Simulation summary

[PBEsol] NaBO2 (space group P2_1/c, no. 14): volume of the conventional unit cell = 210.0 Å³, number of atoms in the cell = 16
[LDA] Al4RhMo3 (space group Cmmm, no. 65): volume of the conventional unit cell (Z = 2) = 228.5 Å³, volume per atom = 14.28 Å³